At the HISS level, Sr₄La₂AlInO₂ [I4/mmm, #139] shows a unit cell volume of 538.6 Å³ and a number of formula units Z of 2.

At the DFT-r2SCAN level, KYIn2Cl6 [R3] shows a unit cell volume (hexagonal axes, Z = 3) of 986.4 Å³ and a volume per atom of 32.88 Å³.

According to DFT-r2SCAN, Nb3Fe5Co3Al [P3m1] has a volume of the unit cell (Z = 1) of 157.1 Å³.

At the DFT-HSE06 level, Pd7Cd [Fm-3m] shows a volume of the unit cell (32 atoms) of 492.6 Å³.

According to LDA+U, CuAgGa2Se4 [I-4] has a volume of the unit cell of 355.8 Å³ and a number of atoms in the cell of 16.

At the DFT-HSE06 level, TaAg₄ [I4/m, #87] shows a cell volume V (Z = 2) of 172.7 Å³.

According to PET-OMat-S+D3(BJ) (machine-learned potential), HfZrS₄ [P3̄m1, #164] has a unit cell volume of 129.9 Å³, a number of atoms in the cell of 6 and a volume per atom of 21.66 Å³.

According to PET-OMat-S (machine-learned potential), LuCoFeO₄ [R3m, #160] has a volume of the unit cell (hexagonal axes) of 260.8 Å³ and a number of atoms in the cell of 21.

According to PET-MAD-S 1.6 (machine-learned potential), KTlO2 [R-3m] has a volume of the unit cell (hexagonal axes, Z = 3) of 188.7 Å³.

According to DFT-r2SCAN, KBr [R3m, #160] has a volume of the conventional unit cell (hexagonal axes, Z = 6) of 435.1 Å³.

According to DFT-r2SCAN, CeB₆ [Pm3̄m, #221] has a unit cell volume (7 atoms) of 70.49 Å³ and a volume per atom of 10.07 Å³.

According to DFT-r2SCAN, Hf₂AsPS₂ [Imm2, #44] has a unit cell volume (12 atoms) of 219.2 Å³ and a volume per atom of 18.27 Å³.

According to DFT-r2SCAN, ZrPdCuIn [F4̄3m, #216] has a unit cell volume (Z = 4) of 274.3 Å³.

At the PET-OMAD-S (machine-learned potential) level, CsNaBi₃ [Fmmm, #69] shows a cell volume V of 1652 Å³, a number of formula units Z of 8 and a volume per atom of 41.30 Å³.

At the DFT-PBEsol level, Li₅Cu₃ [P4/mmm, #123] (remark: doubtful: two programs disagree under PBEsol) shows a cell volume of 109.0 Å³, a number of formula units Z of 1 and a volume per atom of 13.62 Å³.

At the DFT-r2SCAN level, Rb₂NdAs₅O₁₅ [Cc, #9] shows a conventional cell volume (92 atoms) of 1498 Å³ and a volume per atom of 16.28 Å³.